{"compound": "SrMgF4", "space_group": "Cmcm", "method": "r2SCAN", "energy above hull (E_hull) [meV per atom]": 54, "cohesive energy [eV/atom]": 5.15, "ρ [g/cm³]": 3.85, "measured": "density = 3.9 g/cm³ (X-ray density, X-ray powder diffraction)"}
{"compound": "Li₂CaSiS₄", "space_group": "No. 121", "method": "r2SCAN", "energy above hull (E_hull) [meV per atom]": 9, "cohesive energy [eV/atom]": 4.24, "ρ [g/cm³]": 2.26}
{"compound": "NaFeBr3", "space_group": "Ama2", "method": "r2SCAN+U+rVV10", "energy above hull (E_hull) [meV per atom]": 69, "ρ [g/cm³]": 3.51}
{"compound": "Ba₂CrN₃", "space_group": "No. 2", "method": "r2SCAN", "energy above hull (E_hull) [meV per atom]": 0.0, "cohesive energy [eV/atom]": 4.70, "ρ [g/cm³]": 5.68}
{"compound": "Na3PuI6", "space_group": "C2", "method": "r2SCAN+U", "energy above hull (E_hull) [meV per atom]": 3, "ρ [g/cm³]": 4.44}
{"compound": "CsTlTcF₆", "space_group": "No. 102", "method": "r2SCAN", "energy above hull (E_hull) [meV per atom]": 59, "cohesive energy [eV/atom]": 4.14, "ρ [g/cm³]": 4.57, "ΔHf (incl. SOC) [eV/atom]": -2.528}
{"compound": "cadmium metaphosphate", "space_group": "No. 15", "method": "r2SCAN", "energy above hull (E_hull) [meV per atom]": 7, "cohesive energy [eV/atom]": 4.93, "ρ [g/cm³]": 3.66, "measured": "CdP2O6 (orthorhombic, P212121): density = 3.88 g/cm³ (X-ray diffraction)"}
{"compound": "TlPbVCl6", "space_group": "P312", "method": "r2SCAN+U+rVV10", "energy above hull (E_hull) [meV per atom]": 67, "ρ [g/cm³]": 4.15, "ΔHf (incl. SOC) [eV/atom]": -1.283}